According to r²SCAN+rVV10, K3LiNp2S6 [C2/m] has an enthalpy of formation of -1.75 eV per atom.

According to r²SCAN+rVV10, C15H13NO [Cc] has an average QTAIM atomic volume of C of 10.2 Å3, an average QTAIM atomic volume of H of 6.2 Å3, an average QTAIM atomic volume of O of 16.7 Å3 and an average QTAIM atomic volume of N of 13.6 Å3.

At the r²SCAN with spin–orbit coupling level, p-type transport in DyIS [Pmmn] shows a S at carrier concentration 1e+18 cm⁻³ and T = 900 K of 720 uV/K, a S at carrier concentration 1e+19 cm⁻³ and T = 900 K of 522 uV/K, a S at carrier concentration 1e+20 cm⁻³ and T = 900 K of 325 uV/K and a S at carrier concentration 1e+21 cm⁻³ and T = 900 K of 141 uV/K.

At the r²SCAN with HSE06 band edges level, Ba_{K} in AgK2O9Sb3 [Pn-3] (growth conditions most conducive to defect formation) (remark: further charges may be stable) shows an E_form at the VBM (q = 0) of 2.40 eV.